AgScTiS4 (Imma) / r2SCAN / constant-volume heat capacity at 50 K: 40.6 J/(mol K) / constant-volume heat capacity at 100 K: 91.7 J/(mol K) / constant-volume heat capacity at 200 K: 142.1 J/(mol K) / constant-volume heat capacity at 298 K: 158.2 J/(mol K) / constant-volume heat capacity at 600 K: 170.1 J/(mol K) / constant-volume heat capacity at 1000 K: 172.9 J/(mol K)
Hf3Al2 (P42/mnm) / r2SCAN / constant-volume heat capacity at 50 K: 42.5 J/(mol K) / constant-volume heat capacity at 100 K: 76.5 J/(mol K) / constant-volume heat capacity at 200 K: 105.5 J/(mol K) / constant-volume heat capacity at 298 K: 115.0 J/(mol K) / constant-volume heat capacity at 600 K: 122.0 J/(mol K) / constant-volume heat capacity at 1000 K: 124.0 J/(mol K)